Compound & Symmetry & System & Functional & Longest Cu–X distance (X = first-shell neighbor) [Å] & Volume change [%] \\
\hline
Ni$_3$AgCuGa$_3$ & Pmm2 & 12 GPa & r²SCAN & 2.664 & -6.882 \\